{"compound": "KAlTe2", "space_group": "I4/mcm", "method": "hybrid DFT (HSE06)", "computed smallest valence-to-conduction band separation at the same k-point [eV]": 2.55}